DFT results

Compound; Symmetry; Method; N-type doping limit below the conduction-band bottom [eV]
BiAl2S4; No. 126; the study of doping limits (r²SCAN, against HSE06's band edges); 0.58